[r2SCAN] Sc-Tc compound Sc2Tc (I4/mmm, No. 139): volume of the unit cell = 120.5 Å³, number of atoms in the cell = 6
[PBEsol] ScGaN2 (scandium gallium nitride) (Pmmn, No. 59): volume of the conventional unit cell = 82.41 Å³, number of atoms in the cell = 8
[r2SCAN] PaRh2P2 (protactinium rhodium phosphide) (P-3m1, No. 164): conventional cell volume (Z = 1) = 85.65 Å³
[r2SCAN] Sn8Ge4PbSi3 (P3m1, No. 156): unit cell volume = 468.1 Å³, number of formula units Z = 1, volume per atom = 29.25 Å³
[r2SCAN] Mg-Ag-Bi compound MgAgBi (F-43m, No. 216): unit cell volume (12 atoms) = 297.3 Å³
[r2SCAN+SOC] Hg3CdSeTe3 (Amm2, No. 38): cell volume V = 537.7 Å³, number of formula units Z = 2
[r2SCAN] NbRb5O4F2 (Amm2, No. 38): unit cell volume (Z = 2) = 545.8 Å³
[PET-OMAD-S (machine-learned potential)] Li2AgAsS4 (I-42m, No. 121): volume of the conventional unit cell = 325.1 Å³, number of formula units Z = 2
[PBEsol] B4 MgSe: cell volume = 104.6 Å³, number of formula units Z = 2
[MACE-MPA-0 (machine-learned potential)] RuCoCdAl (P4mm): volume of the unit cell (Z = 1) = 58.22 Å³, volume per atom = 14.56 Å³
[r2SCAN+rVV10] SnHfS3Te (P3m1, No. 156): conventional cell volume (6 atoms) = 150.7 Å³, volume per atom = 25.11 Å³
[PET-OMAD-S (machine-learned potential)] RhPdO2 (R-3m): cell volume (hexagonal axes, Z = 3) = 141.7 Å³, volume per atom = 11.81 Å³
[r2SCAN] WFeSi (tungsten iron silicide) (Pnma, No. 62): cell volume V = 154.3 Å³, number of atoms in the cell = 12
[r2SCAN+rVV10] TaWTe4 (tantalum tungsten telluride) (Cm, No. 8): unit cell volume = 313.4 Å³, number of formula units Z = 2
[PBE] HgS (P3221): unit-cell volume = 168.5 Å³, number of atoms in the cell = 6
[r2SCAN] Au-Al compound Au4Al3 (I4/mmm, No. 139): volume of the conventional unit cell = 231.0 Å³, number of atoms in the cell = 14, volume per atom = 16.50 Å³